Calculated properties

Q: What does r²SCAN give for AgF [P-6m2]?
A: The field gradient Vzz (Ag) is -5.23 ×10²¹ V/m², the field gradient's asymmetry (Ag) is 0.00, the field gradient Vzz (F) is 4.28 ×10²¹ V/m² and the field gradient's asymmetry (F) is 0.00.

Q: What does r²SCAN with HSE06 band edges give for selenium-site nitrogen (N_Se) in ordered ZnSe0.75S0.25 [R3m] (site 3a at 0 0 0.56, in the growth that favours it most)?
A: The formation energy with Fermi level in mid gap is 1.52 eV.

Task: estimate the r²SCAN result for Sr2PdAu3Ge4 [P-4m2].
Answer: colour CIELAB (L*) 78, colour CIELAB (a*) 3, colour CIELAB (b*) 14 and colour CIELAB (C*) 14

Q: What does r²SCAN+rVV10 with HSE06 band edges give for copper-site magnesium (Mg_Cu) in Cu2CdGeTe2Se2 [Fmm2] (in the growth that favours it most)?
A: The formation energy with Fermi level at valence band top (charge +1) is 0.48 eV and the formation energy with Fermi level at valence band top (charge 0) is 1.07 eV.

Task: estimate the PET-OMAD-S+D3(BJ) (machine-learned potential) result for ZnS [P3m1] (-1.5% biaxial strain in the (10-10) plane, other dimensions held).
Answer: lowest optical phonon at the zone centre (negative if imaginary) 31.44 cm⁻¹

Task: estimate the HSE06 result for a missing fluorine atom (v_F) in C6H2PO2F5 [P21] (site 2a at 0.21 0.46 0.24).
Answer: transition level above valence band (0/-1) 3.14 eV and transition level below conduction band (0/-1) 1.90 eV

Task: estimate the r²SCAN result for CaCu4As2 [R-3m].
Answer: colour CIELAB (L*) 76, colour CIELAB (a*) -2, colour CIELAB (b*) 6 and colour CIELAB (C*) 6

Q: What does r²SCAN+D3(BJ) give for ZrTeSe4 [C2/m]?
A: The lattice constant a is 13.97 Å, the lattice constant b is 3.852 Å, the lattice constant c is 6.817 Å, the density is 5.521 g/cm³, the mean distance to the nearest neighbour is 2.719 Å and the β of the conventional cell is 118.7 °.

Q: What does r²SCAN give for NdCrS3 [Pnma]?
A: The mean Bader charge (Nd) is 1.96 e, the mean Bader charge (Cr) is 1.40 e and the mean Bader charge (S) is -1.12 e.

Q: What does r²SCAN give for Ba2Au6GaBi [C2/m]?
A: The mean Bader charge (Ba) is 1.41 e, the mean Bader charge (Au) is -0.57 e, the mean Bader charge (Ga) is 0.60 e and the mean Bader charge (Bi) is 0.02 e.

Task: estimate the r²SCAN+U result for Fe2P2O7 [P21/c].
Answer: Curie Weiss temperature 10 K

Q: What does LDA give for NaAc2FeSe6 [Fm-3m]?
A: The density of states within about 0.2 eV of the Fermi level is 0.868 states/eV per atom, the spin polarisation near the Fermi level is -43.24 % and the largest spin moment on one atom is 1.825 μB.

Task: estimate the r²SCAN+U result for Ce4RhBr5 [C2/m].
Answer: mean Bader charge (Ce) 1.44 e, mean Bader charge (Rh) -1.96 e and mean Bader charge (Br) -0.76 e

Q: What does r²SCAN give for t-AlF3?
A: The magnetic moment is 0.00 μB per atom.

Q: What does Boltzmann equation in r²SCAN give for SrPt4As6 [C2/c]?
A: The share of the lattice thermal conductivity that is tunnelling between modes at 300 K by the Boltzmann equation in r2SCAN is 1.30 %, the ratio of the best direction's lattice thermal conductivity to the worst's at 300 K by the Boltzmann equation in r2SCAN is 1.19, the lattice thermal conductivity in its worst direction at 300 K by the Boltzmann equation in r2SCAN is 8.45 W/(m K), the mean width of the phonons, as a share of their frequency, at 300 K by the Boltzmann equation in r2SCAN is 0.44 % and the mean lattice thermal conductivity at 300 K by the Boltzmann equation in r2SCAN is 9.18 W/(m K).

Task: estimate the r²SCAN+rVV10 result for C18H12CuKN2O2 [P-1].
Answer: hole mass (at 15° from [11−1]) 17 m_e

Q: What does r²SCAN give for the (411) surface of Y4Ge3 [I-43d]?
A: The surface energy is 1.40 J/m².

Task: estimate the MACE-MPA-0 (machine-learned potential) result for W3NbSi2C6 [P3m1].
Answer: lowest optical phonon at the zone centre (negative if imaginary) -37.32 cm⁻¹

Task: estimate the r²SCAN+U+rVV10 result for BaCrCl4 [C2/m].
Answer: electrons per atom (filled shells, Ba 5p) 6.0, band centre from the valence band top (filled shells, Ba 5p) -11.59 eV, electrons per atom (filled shells, Cr 3d) 4.6, band centre from the valence band top (filled shells, Cr 3d) -0.98 eV, electrons per atom (filled shells, Cl 3p) 5.7 and band centre from the valence band top (filled shells, Cl 3p) -2.52 eV

Task: estimate the r²SCAN result for TaNbO5 [Cc].
Answer: highest polar longitudinal frequency 1001 cm-1

Task: estimate the r²SCAN+rVV10 result for Rb2KGeBr5 [Cmc21].
Answer: field gradient Vzz (K) 1.50 ×10²¹ V/m², field gradient's asymmetry (K) 0.51, quadrupole coupling size (K) 2.19 MHz, highest NQR line (K) 1.14 MHz, field gradient Vzz (Ge) -4.91 ×10²¹ V/m² and field gradient's asymmetry (Ge) 0.79

Task: estimate the a learned potential result for ordered Sn0.25Ge0.75Te [Pm-3m] (pair: Ge Sn).
Answer: cost of the cheapest exchange of two atoms by a learned potential, in cells that it relaxed and DFT didn't -0.17 eV and height of the lowest other order in the smallest cells, or in any if it lies clearly below the crystal, by a learned potential, in cells that it relaxed and DFT didn't -12 meV per atom

Task: estimate the r²SCAN result for LaAu2In2 [P4/nmm].
Answer: nearest neighbours (Au–In) 2.65 Å and nearest neighbours (La–In) 3.53 Å

Q: What does LDA give for Mg3BN3 [P4/mmm] (+1.5% biaxial strain in the (100) plane)?
A: The energy relative to the unstrained cell is 4.625 meV/atom and the mean in-plane stress, positive in tension is 4.790 GPa.

Task: estimate the r²SCAN result for Mg2(BO3)F [Pnma].
Answer: electron Frohlich coupling 2.36, electron polaron binding 192 meV, electron polaron mass 0.76 m_e, hole Frohlich coupling 11.8 and mean longitudinal polar phonon 78 meV

Q: What does r²SCAN give for V6SnAs [Pm-3]?
A: The states at the Fermi level is 0.79 per eV per atom.

Task: estimate the r²SCAN+U result for AgNi3O2F6 [P-3m1].
Answer: states at the Fermi level 0.22 per eV per atom

Q: What does r²SCAN+U give for Ba2La2NiTe2O12 [R-3] (at 300 K)?
A: The lattice thermal conductivity (a) is 3.0 W/(m K), the lattice thermal conductivity (b) is 3.0 W/(m K) and the lattice thermal conductivity (c) is 2.5 W/(m K).

Task: estimate the r²SCAN+rVV10 with HSE06 band edges result for selenium-site oxygen (O_Se) in HfSe3 [P21/m] (site 2e at 0.74 0.25 0.45, in the growth that favours it most).
Answer: formation energy with Fermi level at valence band top (charge 0) 1.65 eV, formation energy with Fermi level at valence band top (charge -1) 2.90 eV and formation energy with Fermi level at valence band top (charge -2) 4.26 eV

Task: estimate the r²SCAN result for LaYC3 [I213].
Answer: permittivity at 633 nm (ε1) -6.5 and permittivity at 633 nm (ε2) 6.4

Q: What does r²SCAN give for Zr8RhPd3 [P4/mmm]?
A: The plasma energy (a) is 4.4 eV and the plasma energy (c) is 3.0 eV.

Task: estimate the PBEsol result for TaNb6In [Pm-3].
Answer: lowest optical phonon at the zone centre (negative if imaginary) 88.87 cm⁻¹, electron-phonon coupling constant λ 0.451 and electrons' mean free path at 300 K 2.711 nm